LAK run on Ni3Co6V2Ta (R-3m) (remark: doubtful; another spin order may be lower) finished: magnetic moment per formula unit = 4.09 μB
hybrid DFT (HSE06) run on Ta3BiO9 (P21/m) finished: net magnetic moment = 0.00 μB per formula unit
DFT (r2SCAN) run on Ga2CuCo8Ta9Ge7 (I-4m2) finished: net moment = 0.00 μB/formula unit
DFT (r2SCAN) run on Zr4HfGe3 (I4/mcm) finished: total spin moment per formula unit = 0.00 μB